Calculated properties

CsFeI3 (space group C2/c) | r2SCAN+U+rVV10 | ΔE to next VB (same spin) 0.00 eV